1. triclinic C12H12Cl4AuN2 (#2): rVV10 (remark: doubtful: a missing or small moment may come from starting with too little spin, or none) energy of formation -0.23 eV per atom